{"compound": "Ni5Pb", "space_group": "R32", "method": "AM05", "volume of the conventional unit cell (hexagonal axes, 18 atoms) [Å³]": 218.6}
{"compound": "Y3PdAg2", "space_group": "P-3m1", "method": "DFT-HSE06", "volume of the unit cell [Å³]": 139.7, "number of formula units Z": 1, "volume per atom [Å³]": 23.29}
{"compound": "ilmenite-type NaBiO3", "method": "DFT-r2SCAN", "unit-cell volume (hexagonal axes, Z = 6) [Å³]": 429.6}
{"compound": "BiI2Br", "space_group": "Imm2", "method": "DFT-r2SCAN", "unit cell volume (Z = 2) [Å³]": 346.6, "volume per atom [Å³]": 43.33}
{"compound": "KAu2Zn3", "space_group": "P6/mmm", "method": "DFT-r2SCAN", "unit-cell volume (Z = 1) [Å³]": 121.6}
{"compound": "In2PBi", "space_group": "P3m1", "method": "DFT-PBE", "volume of the unit cell (4 atoms) [Å³]": 132.3}
{"compound": "MoAl5", "space_group": "R-3c", "method": "DFT-PBEsol", "unit cell volume (hexagonal axes, 36 atoms) [Å³]": 548.3}
{"compound": "V2Cu3Pd3", "space_group": "C222", "method": "DFT-r2SCAN", "remark": "not the ground state", "unit-cell volume (16 atoms) [Å³]": 215.2}
{"compound": "Sc2NiAg", "space_group": "P4/mmm", "method": "BEEF-vdW", "volume of the conventional unit cell [Å³]": 73.33, "number of formula units Z": 1}
{"compound": "Ag2PbO2", "space_group": "C2/c", "method": "DFT-r2SCAN", "unit-cell volume (20 atoms) [Å³]": 353.6}
{"compound": "HfVZn6", "space_group": "P4/mmm", "method": "PET-MAD-S 1.6 (machine-learned potential)", "volume of the conventional unit cell (8 atoms) [Å³]": 117.4}
{"compound": "AlGa3N4", "space_group": "Cm", "method": "GFN1-xTB (tight binding)", "unit cell volume [Å³]": 204.8, "number of formula units Z": 2}
{"compound": "Ni9Ga2As", "space_group": "P4/mmm", "method": "DFT-r2SCAN", "cell volume [Å³]": 133.1, "number of formula units Z": 1}
{"compound": "β-GeTe", "method": "DFT-PBEsol", "unit cell volume (8 atoms) [Å³]": 205.7}
{"compound": "Na2CrF4", "space_group": "P2_1/c", "method": "DFT-r2SCAN", "cell volume (Z = 2) [Å³]": 177.0}
{"compound": "Na2PdH4", "space_group": "I4/mmm", "method": "DFT-r2SCAN", "volume of the conventional unit cell (Z = 2) [Å³]": 181.1}
{"compound": "PtSnBr6", "space_group": "R3", "method": "r2SCAN+rVV10", "cell volume V (hexagonal axes, 24 atoms) [Å³]": 737.8}
{"compound": "Li4Al8Nb3VN16", "space_group": "P2_1", "method": "DFT-r2SCAN", "unit-cell volume [Å³]": 717.4, "number of atoms in the cell": 64}
{"compound": "In3Ga4PAs6", "space_group": "Cm", "method": "GFN1-xTB (tight binding)", "unit-cell volume (Z = 2) [Å³]": 682.7}
{"compound": "InAlPSb", "space_group": "P2221", "method": "mBEEF", "volume of the unit cell [Å³]": 217.3, "number of formula units Z": 2}
{"compound": "Sr2CaGa3Ge3H3", "space_group": "R3", "method": "revPBE+D3(BJ)", "unit cell volume (hexagonal axes, 36 atoms) [Å³]": 649.3}
{"compound": "InAsSe", "space_group": "Pbam", "method": "r2SCAN+rVV10", "unit cell volume (24 atoms) [Å³]": 647.5}
{"compound": "TaNi7", "space_group": "P-6m2", "method": "MACE-MPA-0 (machine-learned potential)", "unit cell volume (8 atoms) [Å³]": 93.47, "volume per atom [Å³]": 11.68}
{"compound": "BaPb2Zn3O6", "space_group": "C2", "method": "MACE-MPA-0 (machine-learned potential)", "conventional cell volume [Å³]": 401.5, "number of atoms in the cell": 24}
{"compound": "ScAsO4", "space_group": "P2_1/c", "method": "vdW-DF3-opt2", "unit cell volume (12 atoms) [Å³]": 128.3}
{"compound": "Ti5O9", "space_group": "C2/m", "method": "DFT-r2SCAN", "unit cell volume [Å³]": 305.5, "number of formula units Z": 2}
{"compound": "Ba2AuAg3Ge4", "space_group": "P-4m2", "method": "DFT-r2SCAN", "volume of the conventional unit cell [Å³]": 230.3, "number of formula units Z": 1, "volume per atom [Å³]": 23.03}
{"compound": "RbMgBO3", "space_group": "P213", "method": "DFT-HSE06", "unit cell volume [Å³]": 336.5, "number of atoms in the cell": 24}
{"compound": "La3YO6", "space_group": "P3m1", "method": "DFT-HSE06", "unit cell volume (10 atoms) [Å³]": 156.2}
{"compound": "HfTiO4", "space_group": "I-4m2", "method": "DFT-PBE", "unit cell volume [Å³]": 155.2, "number of atoms in the cell": 12}
{"compound": "K2CaSnGeS4", "space_group": "Cm", "method": "DFT-r2SCAN", "unit cell volume (18 atoms) [Å³]": 474.1}
{"compound": "ScTeI7", "space_group": "P-1", "method": "r2SCAN+rVV10", "cell volume V [Å³]": 720.0, "number of atoms in the cell": 18}